DFT results

Calculations on ZrIr2In (Pmmm) with LDA (VWN) yield a density of states within about 0.2 eV of the Fermi level of 0.296 states/eV per atom and a mean Fermi velocity of 6.481 10⁵ m/s.
With MS2, we obtain for BAl3PSb3 (R3m) a density of states within about 0.2 eV of the Fermi level of 0.077 states/eV per atom.
Calculations on Ir3Cu5 (P4mm) with rev-vdW-DF2 yield a density of states within about 0.2 eV of the Fermi level of 0.977 states/eV per atom.
Calculations on TiNbMo6 (P4/mmm) (+1.5% shear strain between [110] and [001]) with rMS-RPBEl yield a density of states within about 0.2 eV of the Fermi level of 0.599 states/eV per atom.
With rVV10, we obtain for CrIrTe (Cmcm) (at 4 GPa) a density of states within about 0.2 eV of the Fermi level of 0.443 states/eV per atom, a shear modulus (Hill average) of 63.33 GPa, a Young's modulus (Hill average) of 154.2 GPa and a Poisson's ratio (Hill average) of 0.218.
With DFT (r2SCAN), we obtain for Sc3VRu4 (R-3m) (-0.75% biaxial strain in the (0001) plane) a density of states within about 0.2 eV of the Fermi level of 0.518 states/eV per atom, an energy relative to the unstrained cell of 1.475 meV/atom and a mean in-plane stress, positive in tension of -2.049 GPa.
With BLYP+SOC, we obtain for L12 TiCo3 (-1.2% biaxial strain in the (110) plane) a density of states within about 0.2 eV of the Fermi level of 1.308 states/eV per atom, a largest spin moment on one atom of 0.993 μB and a largest orbital moment on one atom, in size of 0.053 μB.
With DFT (r2SCAN), we obtain for Ti6Sn2O (111) (Fm-3m) (14.3 Å film) a density of states within about 0.2 eV of the Fermi level of 1.176 states/eV per atom.